Computed values

At the r²SCAN level, Al6Au2Pt (Immm) shows an imaginary part of the dielectric constant due to interband transitions at 3 eV of 4.3 and an imaginary part of the dielectric constant due to interband transitions at 5 eV of 7.4.

According to r²SCAN, Al2Pd7Ca3 (R-3m) has an imaginary part of the dielectric constant due to interband transitions at 0.5 eV of 79, an imaginary part of the dielectric constant due to interband transitions at 0.75 eV of 71, an imaginary part of the dielectric constant due to interband transitions at 1 eV of 36, an imaginary part of the dielectric constant due to interband transitions at 1.25 eV of 29, an imaginary part of the dielectric constant due to interband transitions at 1.5 eV of 22 and an imaginary part of the dielectric constant due to interband transitions at 2 eV of 14.